1. MgTe [Fm-3m], (100) surface: r2SCAN meta-GGA surface energy 0.28 J/m²
2. (111)-oriented Cs6AuCd surface [No. 38]: r2SCAN+rVV10 surface energy 0.13 J/m²
3. (100)-oriented Pb2CdS3 surface [No. 44], t_film = 10.6 Å: PET-MAD-S 1.6 (machine-learned potential) surface energy 0.48 J/m²
4. Nd2Pt2O7 [Fd-3m], (100) surface, ending in half a plane of Nd2Pt2 over O: r2SCAN meta-GGA surface energy 2.12 J/m²
5. (11-20)-oriented CdIn4P4Se surface [No. 160], t_film = 4.2 Å: PET-OMat-S (machine-learned potential) surface energy 0.41 J/m²
6. In4Sb3Se [I-42m], (102) surface: r2SCAN+rVV10 surface energy 0.44 J/m²
7. (221)-oriented L21 ScCu2Al surface: r2SCAN meta-GGA surface energy 1.67 J/m²
8. (10-14)-oriented 6H-Ba4Ta2O9 surface [No. 176]: r2SCAN meta-GGA surface energy 0.74 J/m²
9. (010)-oriented Hf3Ni7 surface [No. 2], nonmagnetic calculation: r2SCAN meta-GGA surface energy 2.42 J/m²
10. (112)-oriented K3PdHg2 surface [No. 71]: r2SCAN meta-GGA (remark: perhaps lowered by a distortion) surface energy 0.12 J/m²
11. Zr4Ir [I4/m], (100) surface: r2SCAN meta-GGA surface energy 1.68 J/m²
12. (101)-oriented ordered Ba0.25Sr0.75TiO3 surface [No. 123], half a layer of BaO termination above TiO2: r2SCAN meta-GGA surface energy 1.23 J/m²